Calculated properties

compound, symmetry, functional, result
FeZnO3, R3, r2SCAN+U, "unit cell volume (hexagonal axes, Z = 6) 299.7 Å³"
zinc-blende MnO, -, HISS, unit-cell volume (Z = 4) 109.1 Å³
TiLiTe2, P-3m1, MACE-MPA-0 (machine-learned potential), unit cell volume 94.57 Å³; number of atoms in the cell 4
Fe4ErC, P6/mmm, GGA-PBE, conventional cell volume 148.7 Å³; number of formula units Z 2
Hg4Cd4TeS7, P1, GGA-PBEsol, cell volume 419.0 Å³; number of formula units Z 1
Au4InSb, R3, PET-OMAD-S (machine-learned potential), unit-cell volume (hexagonal axes) 353.1 Å³; number of formula units Z 3; volume per atom 19.62 Å³
Pd9Mn2Y, P4/mmm, r²SCAN, volume of the unit cell 187.7 Å³; number of formula units Z 1; volume per atom 15.64 Å³
V2CaO6, C2/m, r2SCAN+rVV10, unit cell volume 242.1 Å³; number of atoms in the cell 18
Sn3Sb2Se6, P-31m, r²SCAN, cell volume (11 atoms) 317.8 Å³
Mn7Zr4Ge6, Im-3m, r²SCAN, cell volume (34 atoms) 542.0 Å³; volume per atom 15.94 Å³
SnFeCe3, Pm-3m, PET-OMat-S (machine-learned potential), cell volume V (5 atoms) 130.6 Å³
Bi2SnSe2Te2, R3m, LDA, unit-cell volume (hexagonal axes) 629.4 Å³; number of formula units Z 3; volume per atom 29.97 Å³
Os3Ta, Pm-3m, r²SCAN, cell volume 59.60 Å³; number of atoms in the cell 4
NaMoAl2F6, Fm-3m, GGA-PBEsol, volume of the unit cell (Z = 4) 604.5 Å³
Ru4Te7Se, R3, r2SCAN+rVV10, "unit-cell volume (hexagonal axes, 36 atoms) 774.0 Å³"
AlZr2Ge3, Amm2, r²SCAN, unit-cell volume (Z = 2) 217.7 Å³
CrF4, I41md, r²SCAN, unit cell volume 238.6 Å³; number of atoms in the cell 20
Mg4MnRu3Al4, Immm, GGA-PBEsol, cell volume V 436.9 Å³; number of atoms in the cell 24; volume per atom 18.20 Å³
Ta2SiC, Immm, HSE, cell volume 116.4 Å³; number of atoms in the cell 8
AlAu2Pt, I-4m2, MACE-MPA-0 (machine-learned potential), unit cell volume 130.5 Å³; number of formula units Z 2; volume per atom 16.31 Å³
Ga7BP8, Pm, GGA-PBEsol, cell volume 301.0 Å³; number of atoms in the cell 16
MgB12H12, Cc, r2SCAN+rVV10, unit cell volume (Z = 4) 838.0 Å³
hcp Fe, P63/mmc, GGA-PBEsol, unit cell volume (2 atoms) 19.59 Å³
PdZrGe, P63mc, r2SCAN+SOC, cell volume (6 atoms) 106.5 Å³
AgGaSnO4, I-4, r2SCAN+D3(BJ), conventional cell volume 224.8 Å³; number of formula units Z 2
C18H15ISn, P-1, r2SCAN+rVV10, unit cell volume 805.0 Å³; number of atoms in the cell 70; volume per atom 11.50 Å³
OsUNaO6, Cm, r²SCAN, unit cell volume 245.2 Å³; number of atoms in the cell 18
Rb2AgCdBr5, Cmc21, r2SCAN+rVV10, unit cell volume 1141 Å³; number of atoms in the cell 36
GaAlZn2Ca, F222, GGA-PBEsol, volume of the unit cell (20 atoms) 369.2 Å³; volume per atom 18.46 Å³
Au2Pd3Ti, Cmmm, HSE, unit cell volume (Z = 2) 188.0 Å³; volume per atom 15.67 Å³
YKO2, P63/mmc, HSE, unit cell volume (8 atoms) 128.2 Å³
TlSbF6, R-3, SevenNet-l3i5 (machine-learned potential), "unit-cell volume (hexagonal axes, Z = 3) 433.5 Å³"